{"formula": "Ti2AlB", "sg": "P63/mmc", "xc": "MACE-MPA-0 (machine-learned potential)", "E_form [eV per atom]": -0.39}